First-principles data

| crystal | symmetry | method | theoretical band gap [eV] |
|---|---|---|---|
| RbNpCl2F6 | Immm | DFT-HSE06 | 3.53 |
| MnTiWO<sub>6</sub> | P-31c | r2SCAN+U | 2.48 |
| Ag2MgGeO4 | Pc | DFT-r2SCAN | 1.00 |
| CsPbMn<sub>2</sub>Cl<sub>8</sub> | P-3 | DFT-HSE06 | 0.67 |